In2CoNiSb2 (R3m) ((10-10) plane strained biaxially by +1%) was studied in N12, where its density of states N(E) averaged over approximately EF ± 0.2 eV equals 0.382 states/eV per atom, its strain energy per atom equals 1.692 meV/atom and its average in-plane stress (σxx + σyy)/2 (tensile > 0) equals 1.520 GPa. Substitutional Mg on the Y site in Y3BiO7 (P-1) (Wyckoff position 2i (0.46, 0.99, 0.25), chemical potentials set by the decomposition products) was studied in r²SCAN with HSE06 band edges, where its formation energy at the VBM for charge state +1 equals 1.16 eV, its formation energy at the VBM for charge state 0 equals 1.86 eV and its formation energy at the VBM for charge state -1 equals 2.88 eV. Sc2TiO5 (Cmc21) was studied in r²SCAN, where its crystallographic density Dx equals 3.62 g/cm³ and its E_coh per atom equals 7.03 eV per atom. Within r²SCAN+U, NpSnF6 (Fm-3m) is found to have a largest sphere-integrated spin magnetisation of 2.60 Bohr magnetons.